Simulation summary

Crystal & Symmetry & Case & Theory & Remark & Result \\
\hline
In2ZnS2Se2 & C2 & - & SevenNet-0 (machine-learned potential) & - & lowest ω_opt(Γ) (< 0 if imaginary) 66.20 cm-1 \\
CdHgSTe & R3m & - & HSE06 & - & calculated E_gap 0.00 eV \\
KEuS2O8 & P-1 & - & HSE06 & - & calculated smallest direct band-gap energy Eg,dir 2.78 eV \\
Eu2H3Cl & P-3m1 & - & r2SCAN & - & mean on-site interatomic force constant (IFC) for Eu 94 N/m; mean on-site interatomic force constant (IFC) for H 46 N/m; mean on-site interatomic force constant (IFC) for Cl 47 N/m \\
Pm-3m TbHg(100) on F-43m ZnSe(100) & - & - & r2SCAN+rVV10 with HSE06 band edges & this method failed a lab check: a barrier's change between two metals on one substrate; 4f levels left out & Schottky barrier to the conduction band 0.899 eV; Schottky barrier to the valence band 1.44 eV \\
ZrTiW & Imma & - & r2SCAN & - & reflection dip wavelength λ_dip 670 nm; reflectance at the dip 55 % \\
Zr3Ru4Zn & P4/mmm & - & r2SCAN & - & (ρλ)_max (worst transport axis) 17.1 ×10⁻¹⁶ Ω m² \\
AlTa3P6O24 & R3 & hole transport & HSE06+SOC & The holes are so heavy that they may hop rather than move in bands, which the calculation assumes & S (600 K, doping 1e+18 cm⁻³) 788 μV K⁻¹; S (600 K, doping 1e+19 cm⁻³) 590 μV K⁻¹; S (600 K, doping 1e+20 cm⁻³) 392 μV K⁻¹; S (600 K, doping 1e+21 cm⁻³) 196 μV K⁻¹ \\